Computed values

[r2SCAN] Ti4TaN4 (space group I4/m): r2SCAN superconducting gap anisotropy on the Fermi surface = 60 %, clean-limit coherence length (r2SCAN) = 151 nm, intrinsic London penetration depth calculated with r²SCAN = 70 nm, electron–phonon coupling constant times mean square phonon energy in r2SCAN = 951 meV², Allen-Dynes logarithmic average frequency ωln calculated with the r2SCAN functional = 33.1 meV